Simulation summary

Task: estimate the PBE result for MgZn2-type CaCd2.
Answer: cell volume V 308.3 Å³ and number of atoms in the cell 12

Q: What does PBE+D3(BJ) give for ZrWAg2S4 [P3m1]?
A: The cell volume V (Z = 1) is 145.3 Å³.

Task: estimate the HSE06 result for CaBi2O(BO3)2 [Pnma].
Answer: cell volume V 635.0 Å³, number of formula units Z 4 and volume per atom 13.23 Å³

Task: estimate the r²SCAN result for Sc3BSb [Pm-3m].
Answer: cell volume V (5 atoms) 99.10 Å³ and volume per atom 19.82 Å³

Task: estimate the PET-OMAD-S (machine-learned potential) result for VGa [Cmmm].
Answer: cell volume V 54.08 Å³ and number of formula units Z 2

Q: What does r2SCAN+rVV10 give for C6H8Cu2Mo3N6O10 [P-1]?
A: The cell volume V is 775.6 Å³ and the number of atoms in the cell is 70.

Q: What does r²SCAN give for Y2MgZn3 [P-3m1]?
A: The cell volume V is 124.7 Å³ and the number of atoms in the cell is 6.

Q: What does r²SCAN give for HoPtAl [Pnma]?
A: The cell volume V is 231.0 Å³ and the number of atoms in the cell is 12.

Task: estimate the HSE06 result for TiV2O4 [Imma].
Answer: cell volume V 306.5 Å³ and number of formula units Z 4

Task: estimate the r2SCAN+rVV10 result for NaC9 [Cmmm].
Answer: cell volume V 424.4 Å³, number of atoms in the cell 40 and volume per atom 10.61 Å³

Task: estimate the HSE06 result for La2Bi2Ti3O12 [I4/mmm].
Answer: cell volume V 478.0 Å³ and number of formula units Z 2

Q: What does r²SCAN give for CoAg6Sn [P3]?
A: The cell volume V is 1375 Å³ and the number of formula units Z is 10.

Task: estimate the PET-OMAD-S (machine-learned potential) result for Bi2Se3 (bismuth triselenide) [P-421c].
Answer: cell volume V 625.6 Å³ and number of atoms in the cell 20

Q: What does r2SCAN+rVV10 give for Ta2V3Ge [P63/mmc]?
A: The cell volume V (Z = 2) is 177.5 Å³ and the volume per atom is 14.79 Å³.

Task: estimate the MACE-MPA-0 (machine-learned potential) result for NiAs-type chromium monoantimonide.
Answer: cell volume V (4 atoms) 84.92 Å³ and volume per atom 21.23 Å³

Task: estimate the PBEsol result for Sc3Co2Zn [P4/mmm].
Answer: cell volume V 94.24 Å³ and number of formula units Z 1